Calculated properties

Ba2Ag5Ga4 (space group Fmmm, No. 69) was studied in DFT (r2SCAN), where its mean atoms-in-molecules (AIM) charge on Ba equals 1.27 e, its mean atoms-in-molecules (AIM) charge on Ag equals -0.46 e and its mean atoms-in-molecules (AIM) charge on Ga equals -0.06 e. LiFeBO3 (space group P1, No. 1) was studied in r2SCAN+U, where its mean atoms-in-molecules (AIM) charge on Li equals 0.90 e, its mean atoms-in-molecules (AIM) charge on Fe equals 1.47 e, its mean atoms-in-molecules (AIM) charge on B equals 2.41 e and its mean atoms-in-molecules (AIM) charge on O equals -1.59 e. Within DFT (r2SCAN), Sc2RhGa2 (space group C2/m, No. 12) is found to have a mean atoms-in-molecules (AIM) charge on Sc of 1.56 e, a mean atoms-in-molecules (AIM) charge on Rh of -1.55 e and a mean atoms-in-molecules (AIM) charge on Ga of -0.79 e. Within DFT (r2SCAN), Ba8PdIn2 (space group C2/m, No. 12) is found to have a mean atoms-in-molecules (AIM) charge on Ba of 0.82 e, a mean atoms-in-molecules (AIM) charge on Pd of -2.11 e and a mean atoms-in-molecules (AIM) charge on In of -2.20 e. Fe15Co (space group Pm-3m) was studied in DFT (r2SCAN), where its mean atoms-in-molecules (AIM) charge on Fe equals 0.02 e and its mean atoms-in-molecules (AIM) charge on Co equals -0.26 e. K3Cd2PdF9 (space group P-3m1, No. 164) was studied in DFT (r2SCAN), where its mean atoms-in-molecules (AIM) charge on K equals 0.92 e, its mean atoms-in-molecules (AIM) charge on Cd equals 1.50 e, its mean atoms-in-molecules (AIM) charge on Pd equals 1.30 e and its mean atoms-in-molecules (AIM) charge on F equals -0.78 e. C12H20ClN5 (space group P-1, No. 2) was studied in r2SCAN+rVV10, where its mean atoms-in-molecules (AIM) charge on C equals 0.51 e, its mean atoms-in-molecules (AIM) charge on H equals 0.03 e, its mean atoms-in-molecules (AIM) charge on N equals -1.28 e and its mean atoms-in-molecules (AIM) charge on Cl equals -0.25 e. Within r2SCAN+U, NaSr2PuO6 (space group P21/c, No. 14) is found to have a mean atoms-in-molecules (AIM) charge on Na of 0.88 e, a mean atoms-in-molecules (AIM) charge on Sr of 1.64 e, a mean atoms-in-molecules (AIM) charge on Pu of 2.69 e and a mean atoms-in-molecules (AIM) charge on O of -1.14 e. Sr5FeTi4O15 (space group C2/m) was studied in r2SCAN+U, where its mean atoms-in-molecules (AIM) charge on Sr equals 1.63 e, its mean atoms-in-molecules (AIM) charge on Fe equals 1.99 e, its mean atoms-in-molecules (AIM) charge on Ti equals 2.37 e and its mean atoms-in-molecules (AIM) charge on O equals -1.31 e. Within DFT (r2SCAN), Ca3C3Te (space group P-6m2, No. 187) is found to have a mean atoms-in-molecules (AIM) charge on Ca of 1.47 e, a mean atoms-in-molecules (AIM) charge on C of -0.99 e and a mean atoms-in-molecules (AIM) charge on Te of -1.43 e. La4Sn2As (space group I-42d, No. 122) was studied in DFT (r2SCAN), where its mean atoms-in-molecules (AIM) charge on La equals 1.36 e, its mean atoms-in-molecules (AIM) charge on Sn equals -1.83 e and its mean atoms-in-molecules (AIM) charge on As equals -1.78 e. Within r2SCAN+U+rVV10, K3Cr2Cl9 (space group P63/m) is found to have a mean atoms-in-molecules (AIM) charge on K of 0.89 e, a mean atoms-in-molecules (AIM) charge on Cr of 1.63 e and a mean atoms-in-molecules (AIM) charge on Cl of -0.66 e. Within DFT (r2SCAN), TiFeAl5 (space group P4/mmm) is found to have a mean atoms-in-molecules (AIM) charge on Ti of 1.01 e, a mean atoms-in-molecules (AIM) charge on Fe of -3.88 e and a mean atoms-in-molecules (AIM) charge on Al of 0.57 e. Pt2ZnIn (space group I4/mmm) was studied in DFT (r2SCAN), where its mean atoms-in-molecules (AIM) charge on Pt equals -0.77 e, its mean atoms-in-molecules (AIM) charge on Zn equals 0.61 e and its mean atoms-in-molecules (AIM) charge on In equals 0.93 e. Within DFT (r2SCAN), Ga2AlSn (space group R-3m, No. 166) is found to have a mean atoms-in-molecules (AIM) charge on Ga of -0.43 e, a mean atoms-in-molecules (AIM) charge on Al of 0.81 e and a mean atoms-in-molecules (AIM) charge on Sn of 0.06 e. C14H8Cl2N2O2 (space group P21/c) was studied in r2SCAN+rVV10, where its mean atoms-in-molecules (AIM) charge on C equals 0.21 e, its mean atoms-in-molecules (AIM) charge on H equals 0.10 e, its mean atoms-in-molecules (AIM) charge on O equals -1.18 e, its mean atoms-in-molecules (AIM) charge on N equals -0.48 e and its mean atoms-in-molecules (AIM) charge on Cl equals -0.25 e. Within DFT (r2SCAN), anilite (Cu7S4) is found to have a mean atoms-in-molecules (AIM) charge on Cu of 0.48 e and a mean atoms-in-molecules (AIM) charge on S of -0.85 e. Within r2SCAN+rVV10, La2RhAgBi4 (space group P-4m2, No. 115) is found to have a mean atoms-in-molecules (AIM) charge on La of 1.48 e, a mean atoms-in-molecules (AIM) charge on Rh of -0.77 e, a mean atoms-in-molecules (AIM) charge on Ag of -0.29 e and a mean atoms-in-molecules (AIM) charge on Bi of -0.47 e. Within r2SCAN+rVV10, C16H10N4O8Zn2 (space group P21/c) is found to have a mean atoms-in-molecules (AIM) charge on Zn of 1.41 e, a mean atoms-in-molecules (AIM) charge on C of 0.67 e, a mean atoms-in-molecules (AIM) charge on O of -1.25 e, a mean atoms-in-molecules (AIM) charge on N of -1.33 e and a mean atoms-in-molecules (AIM) charge on H of 0.18 e. Mg4In15Ga (space group P4/mmm, No. 123) was studied in DFT (r2SCAN), where its mean atoms-in-molecules (AIM) charge on Mg equals 1.44 e, its mean atoms-in-molecules (AIM) charge on In equals -0.38 e and its mean atoms-in-molecules (AIM) charge on Ga equals -0.11 e. Mn5FeO12 (space group C2/m) was studied in r2SCAN+U+rVV10, where its mean atoms-in-molecules (AIM) charge on Mn equals 1.99 e, its mean atoms-in-molecules (AIM) charge on Fe equals 1.82 e and its mean atoms-in-molecules (AIM) charge on O equals -0.98 e. LaAu2Sn2 (space group I4/mmm) was studied in DFT (r2SCAN), where its mean atoms-in-molecules (AIM) charge on La equals 1.70 e, its mean atoms-in-molecules (AIM) charge on Au equals -1.07 e and its mean atoms-in-molecules (AIM) charge on Sn equals 0.22 e. NiRu3Al4 (space group Pmmm, No. 47) was studied in DFT (r2SCAN), where its mean atoms-in-molecules (AIM) charge on Ni equals -1.13 e, its mean atoms-in-molecules (AIM) charge on Ru equals -2.34 e and its mean atoms-in-molecules (AIM) charge on Al equals 2.04 e. Within r2SCAN+rVV10, C16H14F6N4O6S2Te2 (space group P-1, No. 2) is found to have a mean atoms-in-molecules (AIM) charge on C of 0.40 e, a mean atoms-in-molecules (AIM) charge on H of 0.10 e, a mean atoms-in-molecules (AIM) charge on O of -1.40 e, a mean atoms-in-molecules (AIM) charge on N of -1.31 e, a mean atoms-in-molecules (AIM) charge on Te of 1.46 e and a mean atoms-in-molecules (AIM) charge on S of 3.50 e.